Simulation summary

Formula & Symmetry & Case & Method & Result \\
\hline
MgZn2O3 & I-4m2 & at 5 GPa & PBEsol on HSE06 bands + spin-orbit coupling & electron mobility at 300 K (mean over directions) 219.8 cm²/(V s); electron mobility at 300 K (in the basal plane) 222.4 cm²/(V s); electron mobility at 300 K (along c) 214.5 cm²/(V s) \\
GaSc3N4 & R-3m & - & PBEsol on HSE06 bands + spin-orbit coupling & electron mobility at 300 K (mean over directions) 448.3 cm²/(V s); electron mobility at 300 K (in the basal plane) 471.4 cm²/(V s); electron mobility at 300 K (along c) 402.1 cm²/(V s); hole mobility at 300 K (mean over directions) 239.8 cm²/(V s); hole mobility at 300 K (in the basal plane) 117.7 cm²/(V s); hole mobility at 300 K (along c) 484.2 cm²/(V s) \\